DFT results

| formula | space group | theory | energy above hull [meV/atom] | cohesive energy [eV/atom] | states at Fermi level [per eV per atom] | unenhanced Sommerfeld coefficient [mJ/(mol K²)] | density [g/cm³] |
|---|---|---|---|---|---|---|---|
| orthorhombic CaZn₃ | Cmcm | r2SCAN | 28 | 1.89 | 0.47 | 4.44 | 5.24 |